Computed values

At the DFT-PBE level, α-Ta2C [P-3m1] shows a unit cell volume (Z = 1) of 41.83 Å³.
According to DFT-r2SCAN, CrGeO2 [R-3m] has a unit cell volume (hexagonal axes, Z = 3) of 142.3 Å³.
According to PET-OMAD-S (machine-learned potential), the Li-Ag compound LiAg3 [I4/mmm] has a unit cell volume (Z = 2) of 127.9 Å³.
According to DFT-r2SCAN, gadolinium iron boride (GdFeB2) [Pnma] has a unit cell volume (16 atoms) of 189.3 Å³.
At the DFT-r2SCAN level, BeCo2O4 [Fd-3m] shows a unit cell volume (56 atoms) of 451.4 Å³.
According to DFT-PBEsol, rubidium titanium platinum bromide (Rb4TiPtBr12) [P-3m1] has a unit cell volume (Z = 1) of 577.8 Å³.
At the r2SCAN+rVV10 level, SnGeS4 [C2/m] shows a unit cell volume of 257.5 Å³, a number of atoms in the cell of 12 and a volume per atom of 21.46 Å³.
According to DFT-r2SCAN, cesium thallium oxide (CsTlO2) [P6_3/mmc] has a unit cell volume (8 atoms) of 146.0 Å³ and a volume per atom of 18.25 Å³.
At the PBE+U level, the Eu-Pd-Bi compound EuPd2Bi2 [P4/nmm] shows a unit cell volume (10 atoms) of 260.2 Å³.
According to DFT-r2SCAN, BaMgSeTe [R3m] has a unit cell volume (hexagonal axes) of 376.0 Å³ and a number of formula units Z of 3.
At the DFT-r2SCAN level, Gd2GeO5 [P2_1/c] shows a unit cell volume of 437.1 Å³, a number of atoms in the cell of 32 and a volume per atom of 13.66 Å³.
At the DFT-r2SCAN level, the Pd-Ni-Sn compound PdNi6Sn4 [P3m1] shows a unit cell volume (11 atoms) of 165.2 Å³.
At the DFT-PBEsol level, the Zr-Co compound ZrCo2 [Fd-3m] shows a unit cell volume of 315.6 Å³ and a number of formula units Z of 8.
At the DFT-r2SCAN level, In3Ga3As4Sb2 [P3m1] shows a unit cell volume (Z = 1) of 332.6 Å³ and a volume per atom of 27.72 Å³.
According to PET-OMAD-S (machine-learned potential), B4Al2PSb5 [P3m1] has a unit cell volume (Z = 1) of 238.1 Å³.
At the DFT-PBE level, Ga2AlNAs2 [I-4m2] shows a unit cell volume (12 atoms) of 231.2 Å³ and a volume per atom of 19.27 Å³.
At the PBEsol+U level, BeZn2SeTe2 [P3m1] shows a unit cell volume (Z = 1) of 145.4 Å³ and a volume per atom of 24.23 Å³.
According to DFT-r2SCAN, BeNaAgSiSe4 [I-4] has a unit cell volume (Z = 2) of 367.1 Å³.
According to DFT-r2SCAN, the Ce-Ni-Ga compound CeNiGa [Pnma] has a unit cell volume of 220.1 Å³ and a number of formula units Z of 4.
At the DFT-PBEsol level, the Ir-Rh-Sn compound IrRh2Sn [I4/mmm] shows a unit cell volume of 120.0 Å³ and a number of formula units Z of 2.
According to PET-MAD-S 1.6 (machine-learned potential), the Ta-Cu compound TaCu [Pmmn] (remark: doubtful: it relaxed to a cell whose proportions differ from the given one's by over 8%) has a unit cell volume of 60.03 Å³ and a number of atoms in the cell of 4.
At the DFT-PBEsol level, SiGe [Pmma] shows a unit cell volume of 85.11 Å³ and a number of formula units Z of 2.
According to DFT-HSE06, potassium copper hafnium selenide (KCuHfSe3) [Cmcm] has a unit cell volume of 586.1 Å³ and a number of formula units Z of 4.
At the PET-OMAD-S (machine-learned potential) level, yttrium copper indium germanide (Y6Cu6In2Ge) [C2/m] shows a unit cell volume of 599.9 Å³ and a number of formula units Z of 2.